Simulation summary

When KLiTiI₆ (P312) is calculated with r2SCAN+rVV10, the E_f is -1.10 eV atom⁻¹.
We ran r2SCAN+rVV10 on rock-salt lanthanum monosulfide (Fm3̄m) and found that its dω/dP of the highest-frequency phonon is 5.3 cm-1/GPa, its Grüneisen parameter γi of the highest-wavenumber mode is 1.77, its lowest Grüneisen parameter among modes from 50 cm-1 upward is 1.77 and its bulk modulus is 87 GPa. When LaS (Fm-3m) is measured, the bulk modulus is 83 GPa (fcc).